FeGa2MgPd4 [P4/mmm] was studied in r2SCAN meta-GGA, where its energy above hull equals 56 meV/atom, its cohesive energy equals 4.10 eV/atom, its states at Fermi level equals 0.47 per eV per atom, its unenhanced Sommerfeld coefficient equals 8.80 mJ/(mol K²) and its density equals 9.22 g/cm³.
Within r2SCAN meta-GGA, Ge2InLa [P4/mmm] is found to have an energy above hull of 107 meV/atom, a cohesive energy of 4.00 eV/atom, a states at Fermi level of 0.44 per eV per atom, an unenhanced Sommerfeld coefficient of 4.20 mJ/(mol K²) and a density of 7.04 g/cm³.
Within r2SCAN+rVV10, SbSe [Imm2] is found to have an energy above hull of 93 meV/atom, a cohesive energy of 2.90 eV/atom, a states at Fermi level of 0.03 per eV per atom, an unenhanced Sommerfeld coefficient of 0.16 mJ/(mol K²), a density of 5.67 g/cm³ and a formation energy with spin-orbit coupling of -0.145 eV/atom.
Within r2SCAN meta-GGA, AlPt6Zn [P4/mmm] is found to have an energy above hull of 7 meV/atom, a cohesive energy of 5.44 eV/atom, a states at Fermi level of 0.74 per eV per atom, an unenhanced Sommerfeld coefficient of 13.84 mJ/(mol K²), a density of 17.78 g/cm³ and a formation energy with spin-orbit coupling of -0.517 eV/atom.
NpO12Rb2U3 [R-3m] was studied in r2SCAN meta-GGA, where its energy above hull equals 60 meV/atom, its cohesive energy equals 6.28 eV/atom, its states at Fermi level equals 0.62 per eV per atom, its unenhanced Sommerfeld coefficient equals 26.5 mJ/(mol K²), its density equals 6.33 g/cm³ and its formation energy with spin-orbit coupling equals -3.200 eV/atom.
Within r2SCAN meta-GGA, AgAl12Mg16 [Cm] is found to have an energy above hull of 6 meV/atom, a cohesive energy of 2.56 eV/atom, a states at Fermi level of 0.30 per eV per atom, an unenhanced Sommerfeld coefficient of 20.3 mJ/(mol K²) and a density of 2.41 g/cm³.
Ba3Zn2Sn2 [C2/m] was studied in r2SCAN meta-GGA, where its energy above hull equals 90 meV/atom, its cohesive energy equals 2.77 eV/atom, its states at Fermi level equals 0.50 per eV per atom, its unenhanced Sommerfeld coefficient equals 8.33 mJ/(mol K²), its density equals 5.27 g/cm³ and its formation energy with spin-orbit coupling equals -0.542 eV/atom.
Within r2SCAN meta-GGA, Ni10P3Sn [P-3m1] is found to have an energy above hull of 0.0 meV/atom, a cohesive energy of 4.71 eV/atom, a states at Fermi level of 0.32 per eV per atom, an unenhanced Sommerfeld coefficient of 10.6 mJ/(mol K²), a density of 8.33 g/cm³ and a formation energy with spin-orbit coupling of -0.423 eV/atom.
Within r2SCAN meta-GGA, Sr2Cu3In [Fmmm] is found to have an energy above hull of 114 meV/atom, a cohesive energy of 3.06 eV/atom, a states at Fermi level of 0.58 per eV per atom, an unenhanced Sommerfeld coefficient of 8.16 mJ/(mol K²) and a density of 5.33 g/cm³.
V12GaSi3 [Pmmm] was studied in r2SCAN meta-GGA, where its energy above hull equals 14 meV/atom, its cohesive energy equals 4.99 eV/atom, its states at Fermi level equals 1.11 per eV per atom, its unenhanced Sommerfeld coefficient equals 41.8 mJ/(mol K²) and its density equals 6.13 g/cm³.
Within r2SCAN meta-GGA, HfMn2Na3S6 [C2/m] is found to have an energy above hull of 26 meV/atom, a cohesive energy of 4.22 eV/atom, a states at Fermi level of 0.26 per eV per atom, an unenhanced Sommerfeld coefficient of 7.4 mJ/(mol K²), a density of 3.91 g/cm³ and a formation energy with spin-orbit coupling of -1.402 eV/atom.
Mg3Pt12Y [P4/mmm] was studied in r2SCAN meta-GGA, where its energy above hull equals 10 meV/atom, its cohesive energy equals 5.56 eV/atom, its states at Fermi level equals 0.90 per eV per atom, its unenhanced Sommerfeld coefficient equals 33.9 mJ/(mol K²), its density equals 16.57 g/cm³ and its formation energy with spin-orbit coupling equals -0.690 eV/atom.
RhGeTe4 [Cmc21] was studied in r2SCAN+rVV10, where its energy above hull equals 52 meV/atom, its cohesive energy equals 3.54 eV/atom, its states at Fermi level equals 0.30 per eV per atom, its unenhanced Sommerfeld coefficient equals 4.26 mJ/(mol K²), its density equals 6.71 g/cm³ and its formation energy with spin-orbit coupling equals -0.220 eV/atom.
Within r2SCAN meta-GGA, Ni4Pd5Pt2 [C2/m] is found to have an energy above hull of 41 meV/atom, a cohesive energy of 4.61 eV/atom, a states at Fermi level of 0.77 per eV per atom, an unenhanced Sommerfeld coefficient of 19.9 mJ/(mol K²), a density of 12.79 g/cm³ and a formation energy with spin-orbit coupling of -0.018 eV/atom.
CuAgZn [C2/m] was studied in r2SCAN meta-GGA, where its energy above hull equals 73 meV/atom, its cohesive energy equals 2.75 eV/atom, its states at Fermi level equals 0.27 per eV per atom, its unenhanced Sommerfeld coefficient equals 1.89 mJ/(mol K²) and its density equals 9.24 g/cm³.
Within r2SCAN meta-GGA, ScMg2Ag [Cmcm] is found to have an energy above hull of 12 meV/atom, a cohesive energy of 2.72 eV/atom, a states at Fermi level of 0.67 per eV per atom, an unenhanced Sommerfeld coefficient of 6.32 mJ/(mol K²) and a density of 3.94 g/cm³.
Within r2SCAN meta-GGA, niobium gallium carbide MAX phase (Nb2GaC) is found to have an energy above hull of 0.0 meV/atom, a cohesive energy of 6.43 eV/atom, a states at Fermi level of 0.43 per eV per atom, an unenhanced Sommerfeld coefficient of 4.08 mJ/(mol K²) and a density of 7.69 g/cm³. Experiment gives Nb2GaC (P63/mmc) a density of 7.73 g/cm³.
Within r2SCAN meta-GGA, AgAuFePd [P4mm] is found to have an energy above hull of 60 meV/atom, a cohesive energy of 3.81 eV/atom, a states at Fermi level of 0.54 per eV per atom, an unenhanced Sommerfeld coefficient of 5.12 mJ/(mol K²), a density of 12.46 g/cm³ and a formation energy with spin-orbit coupling of -0.054 eV/atom.
Fe6La12Sb [Im-3] was studied in r2SCAN meta-GGA, where its energy above hull equals 177 meV/atom, its cohesive energy equals 4.08 eV/atom, its states at Fermi level equals 0.97 per eV per atom, its unenhanced Sommerfeld coefficient equals 43.3 mJ/(mol K²), its density equals 6.41 g/cm³ and its formation energy with spin-orbit coupling equals 0.004 eV/atom.
La5Fe2Bi [Fmmm] was studied in r2SCAN meta-GGA, where its energy above hull equals 131 meV/atom, its cohesive energy equals 4.12 eV/atom, its states at Fermi level equals 0.61 per eV per atom, its unenhanced Sommerfeld coefficient equals 11.52 mJ/(mol K²), its density equals 6.92 g/cm³ and its formation energy with spin-orbit coupling equals -0.206 eV/atom.
Within r2SCAN meta-GGA, La3Ni2IrZn3 [P-62m] is found to have an energy above hull of 65 meV/atom, a cohesive energy of 4.05 eV/atom, a states at Fermi level of 0.58 per eV per atom, an unenhanced Sommerfeld coefficient of 12.42 mJ/(mol K²), a density of 8.41 g/cm³ and a formation energy with spin-orbit coupling of -0.425 eV/atom.
Ag4BaZn4 [I4/m] was studied in r2SCAN meta-GGA, where its energy above hull equals 67 meV/atom, its cohesive energy equals 2.27 eV/atom, its states at Fermi level equals 0.35 per eV per atom, its unenhanced Sommerfeld coefficient equals 7.47 mJ/(mol K²) and its density equals 7.23 g/cm³.
Within r2SCAN meta-GGA, La4Rh [Pm] is found to have an energy above hull of 21 meV/atom, a cohesive energy of 4.59 eV/atom, a states at Fermi level of 1.09 per eV per atom, an unenhanced Sommerfeld coefficient of 12.90 mJ/(mol K²) and a density of 6.56 g/cm³.
Within r2SCAN meta-GGA, V2Ru5Si [Pbam] is found to have an energy above hull of 0.0 meV/atom, a cohesive energy of 6.11 eV/atom, a states at Fermi level of 0.52 per eV per atom, an unenhanced Sommerfeld coefficient of 9.84 mJ/(mol K²) and a density of 10.03 g/cm³.